Simulation summary

Au2TeSe (Cm) / r2SCAN+rVV10 / zz component of the Te electric-field-gradient tensor in its principal axis system -25.0 ×10²¹ V/m² / asymmetry parameter of the electric field gradient at Te 0.24 / zz component of the Se electric-field-gradient tensor in its principal axis system -9.14 ×10²¹ V/m² / asymmetry parameter of the electric field gradient at Se 0.41
NaMnSn2Cl8 (P2/m) / HSE06 / magnitude of the largest Mn magnetic moment within atomic spheres 4.42 μB / magnitude of the largest Sn magnetic moment within atomic spheres 0.10 μB
Ba8AgAs5 (I-4), Ge(As) (site 1 of 2), dopant: Ge, 5% / MS1 / cell spin magnetic moment 0.999 μB
CsKCd2As2 (P4mm) / r2SCAN+rVV10 / conduction-band effective mass 0.13 m₀
bismuth copper oxysulfide (P4/nmm) / r2SCAN+rVV10 / atomic volume 16 A^3/atom
Er15Ga2Si14 (Immm) / r2SCAN+rVV10 / atomic volume 21 A^3/atom
LaYO2(O2) (Cm) / r2SCAN (remark: signs depend on the cell's orientation) / clamped-ion electro-optic coefficient r13 0.66 pm/V / clamped-ion electro-optic coefficient r53 -0.58 pm/V / clamped-ion electro-optic coefficient r21 -0.11 pm/V / clamped-ion electro-optic coefficient r62 -0.11 pm/V / clamped-ion electro-optic coefficient r31 -0.59 pm/V / clamped-ion electro-optic coefficient r42 -0.20 pm/V
Fe3CoPtNi (Amm2) / PBEsol / lattice parameter a 3.577 Å / lattice parameter b 3.627 Å / cell length c 10.79 Å / density ρ 11.40 g cm⁻³ / nearest-neighbor distance averaged over all atoms 2.488 Å / mean bond length at the Pt site for 12-fold coordination 2.571 Å
SrOs2P2 (I4/mmm) / r2SCAN / interband ε2 at 0.5 eV 8.3 / interband ε2 at 0.75 eV 15 / interband ε2 at 1 eV 16 / interband ε2 at 1.25 eV 13 / interband ε2 at 1.5 eV 14 / interband ε2 at 2 eV 10
AlIrTeO6 (P-42_1m) / HSE06 / atomic volume 10 A^3/atom
KFeCrF6 (C2/c) / r2SCAN+U / mean Fe spin magnetic moment including the spin polarization it induces 4 μB / mean Cr spin magnetic moment including the spin polarization it induces 3 μB
Zr3Al2 (P4/mbm) / r2SCAN / ρλ along the worst axis 20.5 ×10⁻¹⁶ Ω m²
Au5Al3 (Cmmm) / r2SCAN / atomic volume 16 A^3/atom
orthorhombic YFO (Pnma) / r2SCAN / E_form -2.8 eV per atom
LiNi2Ru2CuSi2(112) slab (P-4m2) / r2SCAN (remark: on (112), O next to Li and Si, H to Cu, Ni and Ru) / EFS(H2O dissociation, adjacent fragments, r²SCAN) -1.49 eV
CoMn3Ni4 (P4/mmm) / PBEsol (remark: not the ground state; without LO-TO splitting) / top zone-centre optical mode 286 cm-1